Calculations on the sodium zinc molybdenum oxide Na2Zn11Mo12O48 in P1 with hybrid DFT (HSE06) yield a unit cell volume of 1074 Å³, a number of atoms in the cell of 73 and a volume per atom of 14.71 Å³.

With MACE-MPA-0 (machine-learned potential), we obtain for WC-type molybdenum phosphide a unit cell volume of 28.38 Å³, a number of formula units Z of 1 and a volume per atom of 14.19 Å³.

Calculations on the potassium rhenium oxide K4ReO5 in I4 with DFT (r2SCAN) yield a unit cell volume of 352.4 Å³ and a number of formula units Z of 2.

With HSE12s, we obtain for the Ta-Mo-Pt-Co compound TaMo3Pt2Co2 in Fmm2 a unit cell volume (32 atoms) of 451.7 Å³.

Calculations on ZnPtS2 in P-3m1 with r2SCAN+rVV10 yield a unit cell volume of 154.1 Å³ and a number of formula units Z of 2.

With DFT (PBE), we obtain for the yttrium manganese iron oxide Y2MnFeO6 in P4/mmm a unit cell volume (Z = 1) of 109.1 Å³.

Calculations on NbSnO4 in P213 with hybrid DFT (HSE06) yield a unit cell volume (Z = 4) of 360.3 Å³.

Calculations on the barium bismuth sulfide Ba4BiS5 in I4/m with r2SCAN+rVV10 yield a unit cell volume (20 atoms) of 619.2 Å³.

Calculations on tin carbide in R-3m with DFT-LDA yield a unit cell volume (hexagonal axes) of 192.9 Å³ and a number of formula units Z of 6.

With MACE-MPA-0 (machine-learned potential), we obtain for WMoP2As2 in P1 a unit cell volume (6 atoms) of 95.29 Å³.

With DFT (r2SCAN), we obtain for Ga3AlP2N2 in Pm a unit cell volume (8 atoms) of 122.0 Å³.

With DFT (r2SCAN), we obtain for Ga7Sn8WF40 in P-1 a unit cell volume of 789.6 Å³, a number of formula units Z of 1 and a volume per atom of 14.10 Å³.

Calculations on the vanadium silver telluride V4AgTe8 in F-43m with DFT (r2SCAN) yield a unit cell volume of 1385 Å³ and a number of atoms in the cell of 52.

Calculations on Sb2TaVO8 in Cm with DFT (PBEsol) yield a unit cell volume (24 atoms) of 310.3 Å³ and a volume per atom of 12.93 Å³.

With r2SCANh, we obtain for barium calcium tungstate in I4/m a unit cell volume of 295.0 Å³ and a number of formula units Z of 2.

With DFT (PBE), we obtain for Mg2SiO4 in Fd-3m a unit cell volume of 541.7 Å³ and a number of formula units Z of 8.

With PET-OMat-S (machine-learned potential), we obtain for HoRh2B2C in I4/mmm (remark: not the ground state) a unit cell volume (Z = 2) of 147.7 Å³ and a volume per atom of 12.31 Å³.

Calculations on CaNb2CN2 in P-3m1 with DFT (PBE) yield a unit cell volume (Z = 1) of 71.52 Å³.

With DFT (r2SCAN), we obtain for the barium platinum zirconium sulfide Ba3PtZrS6 in Cc a unit cell volume (Z = 4) of 1169 Å³.

With DFT (r2SCAN), we obtain for CsFeOS in Ima2 a unit cell volume of 370.2 Å³ and a number of atoms in the cell of 16.

Calculations on potassium trifluorostannate(II) in Pm-3m with DFT (PBEsol) yield a unit cell volume of 100.7 Å³ and a number of atoms in the cell of 5.

Calculations on Ni5SnGeSi3 in Cmc21 with DFT (r2SCAN) yield a unit cell volume of 532.0 Å³ and a number of formula units Z of 4.

With DFT (r2SCAN), we obtain for the rubidium sodium lead oxide Rb3NaPb4O6 in R3 a unit cell volume (hexagonal axes, 42 atoms) of 954.2 Å³.

Calculations on the Ti-Mo compound TiMo3 in Immm with PET-OMat-S (machine-learned potential) yield a unit cell volume of 125.6 Å³, a number of formula units Z of 2 and a volume per atom of 15.70 Å³.